Calculated properties

trigonal C₆Nb₃Ta₂V (space group #156) was studied in MACE-MPA-0 (machine-learned potential), where its bulk modulus equals 333 GPa.

orthorhombic GePtTe (space group #29) was studied in DFT (r2SCAN), where its first-order pressure coefficient of the electronic gap equals 8.9 meV/GPa, its computed hydrostatic deformation potential of the gap (dE_g/dlnV) equals -1.05 eV, its computed aV (lowest direct gap) equals -0.24 eV and its B equals 118 GPa.

Within hybrid DFT (HSE06), Sn7Pb (space group P-43m) is found to have a bulk modulus of 41 GPa.

Holes in hexagonal MgSmTl (space group #189) was studied in hybrid DFT (HSE06), where its maximum power factor per unit relaxation time (PF/τ) at 300 K equals 4.1 ×10¹⁰ W/(m K² s), its maximum power factor per unit relaxation time (PF/τ) at 600 K equals 11 ×10¹⁰ W/(m K² s) and its maximum power factor per unit relaxation time (PF/τ) at 900 K equals 16 ×10¹⁰ W/(m K² s).

tetragonal CuNi₂Zn₄ (space group #139) was studied in hybrid DFT (HSE06), where its lowest optical-branch frequency at the BZ center (negative for an imaginary mode) equals 48.32 cm^-1.

cubic AuIn₄Ni₃ (space group #229) was studied in DFT (r2SCAN), where its ρ equals 10.54 g/cm³, its mean nearest-neighbour distance equals 2.772 Å, its cell length a equals 6.402 Å and its mean distance between the gold site and the 8 closest atoms equals 2.772 Å.

rhombohedral HI₂Tm (space group #160) was studied in hybrid DFT (HSE06) (remark: 4f levels left out), where its computed minimum direct band gap equals 3.99 eV, its computed Eg (with SOC) equals 3.51 eV and its computed Eg^dir (with SOC) equals 3.80 eV.

rhombohedral BaMg₂Sn₂Zn₂ (space group #166) was studied in DFT (r2SCAN), where its mean atoms-in-molecules (AIM) basin volume for Ba equals 31.0 Å³, its mean atoms-in-molecules (AIM) basin volume for Mg equals 6.9 Å³, its mean atoms-in-molecules (AIM) basin volume for Zn equals 23.1 Å³ and its mean atoms-in-molecules (AIM) basin volume for Sn equals 41.9 Å³.

Within DFT (r2SCAN), Tm2O3 (space group C2/m) (remark: 4f levels left out) is found to have a convex hull distance ΔE_hull of 38 meV/atom and a ρ of 9.93 g/cm³. Experimentally, Tm2O3 (cubic, Ia-3) has a density of 8.83 g/cm³ (theoretical density).

Within r2SCAN+U, NiCoFeF6 (space group P42nm) is found to have an electric field gradient (EFG) Vzz at nickel nuclei of -2.29 ×10²¹ V/m², an EFG asymmetry (Ni) of 0.05, an abs(CQ) for Ni of 8.99 MHz, a highest Ni NQR frequency of 4.49 MHz, an electric field gradient (EFG) Vzz at cobalt nuclei of -9.71 ×10²¹ V/m² and an EFG asymmetry (Co) of 0.01.

trigonal Ba₃InO₉Sb₂ (space group #164) was studied in DFT (r2SCAN) (remark: metallic, and in good metals electrons carry most of the heat), where its bulk-to-shear modulus ratio equals 1.70, its longitudinal speed of sound equals 6.09 km/s, its shear-wave speed cs equals 3.50 km/s, its Debye-averaged speed of sound equals 3.88 km/s, its Debye characteristic temperature equals 473 K and its minimum lattice thermal conductivity equals 1.2 W/(m K).

Within DFT (r2SCAN), tetragonal Mn₂MoNb₃ (space group #123) is found to have an abs(CQ) for Mn of 9.84 MHz and a highest Mn NQR frequency of 2.95 MHz.

Within DFT (r2SCAN), the (110) surface of cubic HfTaTc₂ (space group #225) is found to have an E_vac − EF of 4.45 eV.

Within DFT (r2SCAN), orthorhombic BV₂ (space group #70) is found to have a maximum ρλ over the transport axes of 45.0 ×10⁻¹⁶ Ω m².

Electrons in monoclinic Li₂Nb₄O₁₁ (space group #15) was studied in r2SCAN + spin-orbit coupling, where its Seebeck coefficient at 300 K and a carrier concentration of 1e+18 cm⁻³ equals -641 μV K⁻¹, its Seebeck coefficient at 300 K and a carrier concentration of 1e+19 cm⁻³ equals -443 μV K⁻¹, its Seebeck coefficient at 300 K and a carrier concentration of 1e+20 cm⁻³ equals -249 μV K⁻¹ and its Seebeck coefficient at 300 K and a carrier concentration of 1e+21 cm⁻³ equals -70 μV K⁻¹.

Within DFT (r2SCAN), Ag2Cr3TaS8 (space group P1) is found to have a net magnetic moment μ of 0.00 Bohr magnetons per atom.

Ge on Si's site next to Ti on Si's site in 4H-SiC (space group P63mc) was studied in hybrid DFT (HSE06), where its (-1/0) thermodynamic transition level above the valence band edge equals 3.04 eV and its (-1/0) thermodynamic transition level below the conduction band edge equals 0.10 eV.

Within DFT (r2SCAN), monoclinic MgO₄Te (space group #14) is found to have a Bader partial charge averaged over Mg sites of 1.78 e, a Bader partial charge averaged over Te sites of 3.46 e and a Bader partial charge averaged over O sites of -1.31 e.

Within DFT (r2SCAN), hexagonal Rh₂Y (space group #194) is found to have a plasma energy ħω_p of 2.06 eV, an rms electron group velocity at EF of 2.23 ×10⁵ m/s, a ρλ of 31.3 ×10⁻¹⁶ Ω m², a smallest intraband plasma frequency of 1.91 eV, a maximum plasma frequency of 2.33 eV and a best-axis ρλ of 24.4 ×10⁻¹⁶ Ω m².

Within hybrid DFT (HSE06), tetragonal CuMg (space group #123) (using the MgNi cell parameters) (remark: without LO-TO splitting) is found to have a highest phonon wavenumber at q = 0 (without LO–TO splitting) of 293 cm^-1.

tetragonal AgCu₂SbSe₄ (space group #121) was studied in r2SCAN + spin-orbit coupling (remark: The undoped crystal's own electrons and holes change the coefficient by 10 μV/K or more up to 10²⁰ per cm³ at 300 K, up to 10²⁰ at 600 K and up to 10²¹ at 900 K, and the second set's often at heavier doping and lower temperature too. Those values, of which some even have their sign reversed, hang on the overlap, and on giving electrons and holes the same relaxation time. r2SCAN can close a real gap), where its intrinsic a-axis thermopower at 300 K equals -16 μV K⁻¹, its intrinsic a-axis thermopower at 600 K equals -5 μV K⁻¹, its intrinsic a-axis thermopower at 900 K equals 12 μV K⁻¹, its c-axis Seebeck coefficient αc (undoped, T = 300 K) equals 14 μV K⁻¹, its c-axis Seebeck coefficient αc (undoped, T = 600 K) equals 42 μV K⁻¹ and its c-axis Seebeck coefficient αc (undoped, T = 900 K) equals 72 μV K⁻¹.

Within r2SCAN+U+rVV10, monoclinic F₄FeH (space group #15) is found to have an effective density of states for holes at T = 300 K of 8e+20 cm^-3 and an E(VB) − E(VB−1) in the spin channel of the valence-band maximum of 0.01 eV.

Mg4Zn2Ga5 (space group P2/m) was studied in DFT (r2SCAN), where its real permittivity ε′ at 633 nm equals -35 and its dielectric loss factor ε″ at 633 nm wavelength equals 21.

Within r2SCAN+D4, orthorhombic HgMg₃Te₄ (space group #38) (uniaxial strain ε = +2% along [001]) (remark: without LO-TO splitting) is found to have a highest phonon wavenumber at q = 0 (without LO–TO splitting) of 284 cm^-1.

tetragonal CoPt₉Ti₂ (space group #123) was studied in r2SCAN + spin-orbit coupling, where its MAE per unit volume equals 0.63 MJ/m³ and its magneto-crystalline anisotropy energy E_MCA equals 0.71 meV per magnetic atom.

Within DFT-PBEsol, Cu2ZnSnS2TeSe (space group Cm) is found to have an average volume per atom of 22.2 Å³ per atom.

Within B3LYP, rhombohedral F₆FeRb (space group #166) is found to have an average volume per atom of 16.6 Å³ per atom.

Within DFT (r2SCAN), rhombohedral La₃Rh₇Sn₂ (space group #166) is found to have a 5d orbital population per La atom (occupied states) of 2.1, a DOS-weighted average of E − EF over occupied La 5d states of -2.48 eV, a 4f orbital population per La atom (occupied states) of 0.2, a DOS-weighted average of E − EF over occupied La 4f states of -1.77 eV, a 4d orbital population per Rh atom (occupied states) of 8.3 and a DOS-weighted average of E − EF over occupied Rh 4d states of -2.39 eV.

SrTiPt (space group P4/nmm) was studied in DFT (r2SCAN), where its real permittivity ε′ at 633 nm equals 2.0 and its dielectric loss factor ε″ at 633 nm wavelength equals 14.

OsRh in contact with amorphous Al₂O₃ was studied in DFT (r2SCAN) (remark: a learned potential made the glass; this method failed a lab check: effective work function on HfO₂), where its effective work function equals 4.62 eV.

GaS2 (space group P-1) was studied in r2SCAN+rVV10 and r2SCAN, where its electron Fröhlich coupling constant equals 1.00, its electron polaron binding energy equals 28 meV, its polaron-renormalized electron effective mass equals 0.52 m₀, its Frohlich coupling strength for holes equals 2.20, its h⁺ polaron binding energy equals 63 meV and its hole-polaron mass m_pol equals 3.5 m₀.

TiSi on Si(111), with segregated Te was studied in DFT (r2SCAN), where its specific interfacial energy equals 1.42 J m⁻².